With r²SCAN shifted to the HSE06 gap, we obtain for LiEuCu₂F₈ [I422, tetragonal] a long-wavelength refractive index of 1.55, an optical dielectric constant of 2.40, a n(589 nm) of 1.57, a zero-frequency electronic birefringence Δn(0) of 0.034, a refractive-index anisotropy at 589 nm of 0.039 and an Abbe value of 36.
Calculations on Fe₃Pt₂Al [P2/m, monoclinic] with DFT (r2SCAN) yield a modulus of rigidity (G) of 60 GPa and an elastic modulus (E) of 164 GPa.
With hybrid DFT (HSE06), we obtain for ZnO [P4/nmm, tetragonal] a computed energy gap of 2.28 eV. Experiment gives ZnO (phase not stated) a band gap of 3.37 eV (direct, bulk, approximate).
With DFT (r2SCAN), we obtain for Sr3Si5 [Fdd2] a CIELAB lightness of 70, an a* of -2, a b* value of 2 and a C* of 3.